Task: estimate the SG4 result for a film with its surfaces parallel to the (001) planes of intermetallic BaMg₂Au (thickness t ≈ 13 Å (ordered-cell indices), Cd substitution at the outermost Mg sites).
Answer: E_vac − E_F 3.29 eV

Task: estimate the PBEsol+DMFT at 600 K with a fixed double counting result for quaternary Heusler MnFeCoGe.
Answer: smaller of the magnetic-ion shares of the valence and conduction band edge states in DMFT, taken as 0 when no gap exists or a wide band sets it 0.00 %

Q: What does r2SCAN give for FeCuZn4 (Cmmm)?
A: The electric field gradient (EFG) V_zz at iron nuclei is 2.51 ×10²¹ V/m², the quadrupole asymmetry parameter for iron is 0.30, the electric field gradient (EFG) V_zz at copper nuclei is 2.67 ×10²¹ V/m², the quadrupole asymmetry parameter for copper is 0.27, the absolute value of eQV_zz/h at the copper nucleus is 14.2 MHz and the position of the highest-frequency peak in the copper NQR spectrum is 7.18 MHz.

Task: estimate the LDA result for SnCdSeTe (Pmn2₁, no. 31) (with the lattice vectors of SnGeSeTe) (remark: without LO-TO splitting).
Answer: highest phonon wavenumber at q = 0 (without LO–TO splitting) 205 cm-1

Task: estimate the r²SCAN + spin-orbit coupling result for Na3Ba3AsP2 (P-62m).
Answer: valence-band spin splitting 0.00 meV and conduction-electron spin splitting 0.00 meV

Task: estimate the r2SCAN result for ScHfCoRh (F-43m).
Answer: mean Bader basin volume V_Bader of Sc 10.1 Å^3, mean Bader basin volume V_Bader of Hf 14.1 Å^3, mean Bader basin volume V_Bader of Co 17.8 Å^3 and mean Bader basin volume V_Bader of Rh 23.7 Å^3

Task: estimate the r2SCAN result for Bi12SiO20 (I23).
Answer: phonon free energy F_ph(50 K) 53 meV atom⁻¹, phonon free energy F_ph(100 K) 49 meV atom⁻¹, phonon free energy F_ph(200 K) 34 meV atom⁻¹, phonon free energy F_ph(298 K) 9 meV atom⁻¹, phonon free energy F_ph(600 K) -103 meV atom⁻¹ and phonon free energy F_ph(1000 K) -309 meV atom⁻¹

Q: What does r2SCAN give for Sr3HfRuO7 (I4mm)?
A: The mean Bader basin volume V_Bader of Sr is 16.8 Å^3, the mean Bader basin volume V_Bader of Hf is 9.3 Å^3, the mean Bader basin volume V_Bader of Ru is 10.5 Å^3 and the mean Bader basin volume V_Bader of O is 13.9 Å^3.

Q: What does r²SCAN+rVV10 give for F-43m GaN(110) on Fm-3m YN(100)?
A: The work of separation is 1.12 J/m², the closest atomic contact across the interface is 2.06 Å and the interface dipole (ID) is 1.48 eV.

Task: estimate the HSE06 result for lanthanum substituting for zirconium paired with magnesium substituting for hafnium (LaZr–MgHf) in HfZrO₄ (hafnium zirconium oxide) (Pc, no. 7) (compositionally ordered alloy) (remark: the host may rearrange around La_Zr–Mg_Hf(+2); shallow levels aren't counted).
Answer: highest charge state in which the defect is stable 2 e

Task: estimate the phonons at Γ and the response to a field (r²SCAN+rVV10) result for Re₂SeS₃ (P1̄, no. 2).
Answer: static relative permittivity supplied to AMSET 11.5 and effective POP energy 36 meV

Q: What does r²SCAN shifted to the HSE06 gap give for K₂LiVO₄ (potassium lithium vanadium oxide) (Cmc2₁, no. 36)?
A: The refractive index n_a at 589 nm is 1.76, the refractive index n along [010] at λ = 589 nm is 1.77 and the index of refraction for c-polarized light (589 nm) is 1.77.

Task: estimate the r2SCAN result for Mn6GaAl (P4/mmm).
Answer: ρλ figure of merit along the worst transport axis 44.0 ×10⁻¹⁶ Ω m²

Q: What does r²SCAN+U give for Ba2FeTeO6 (C2/m)?
A: The computed direct band gap is 2.03 eV and the computed E_gap with SO coupling is 1.94 eV.

Q: What does HSE06 give for a magnesium-on-gallium antisite defect (MgGa) in inverse spinel MgGa₂O₄ (Imma, no. 74) (crystallographic site 4a located at 0, 0, 0) (remark: further charges may be stable)?
A: The (0/-1) thermodynamic transition level above the valence band edge is 0.71 eV and the (0/-1) thermodynamic transition level below the conduction band edge is 3.84 eV.

Q: What does r2SCAN give for intermetallic Sc₃Zr₃In₂ (Pmmm, no. 47)?
A: The elastic constant C11 is 117 GPa, the elastic constant C12 is 56.7 GPa, the elastic constant C13 is 57.6 GPa, the elastic constant C22 is 115 GPa, the elastic constant C23 is 59.9 GPa and the elastic constant C33 is 121 GPa.

Q: What does HSE06 give for AuBi₂As (gold bismuth arsenide) (R3̄m, no. 166)?
A: The computed E_gap with SO coupling is 0.00 eV.

Task: estimate the r2SCAN result for BaSrSi (barium strontium silicide) (Pnma, no. 62).
Answer: energy separation between the two highest valence bands 0.00 eV

Task: estimate the r2SCAN result for CuP₂ (copper phosphide) (P2₁/c, no. 14).
Answer: electric field gradient (EFG) V_zz at copper nuclei 4.23 ×10²¹ V/m², quadrupole asymmetry parameter for copper 0.48, absolute value of eQV_zz/h at the copper nucleus 22.5 MHz and position of the highest-frequency peak in the copper NQR spectrum 11.7 MHz

Task: estimate the HSE06 result for Mn₃FeAs₄ (manganese iron arsenide) (P2/m, no. 10).
Answer: computed band gap 0.00 eV

Task: estimate the r2SCAN result for Zn₂PCl (I4̄2d, no. 122).
Answer: average volume per atom 21.9 Å³ per atom

Q: What does r²SCAN+rVV10 give for C₂₂H₂₄N₂NiO₈ (P1̄, no. 2)?
A: The elastic constant C24 is -3.6 GPa, the elastic constant C25 is 9.2 GPa, the elastic constant C26 is -5.2 GPa, the elastic constant C34 is -18.1 GPa, the elastic constant C35 is 40.8 GPa and the elastic constant C36 is -15.3 GPa.

Q: What does r2SCAN give for garnet-type Ca₃Zn₃Te₂O₁₂?
A: The D_calc is 5.10 g/cm3, the E_compound − E_competing phases is -59 meV atom⁻¹ and the atomization energy per atom is 4.57 eV/atom.

Task: estimate the r2SCAN result for ZrTiFe₂Ir₂Al₂ (P4̄m2, no. 115).
Answer: elastic constant C11 391 GPa, elastic constant C12 123 GPa, elastic constant C13 136 GPa, elastic constant C33 380 GPa, elastic constant C44 134 GPa and elastic constant C66 126 GPa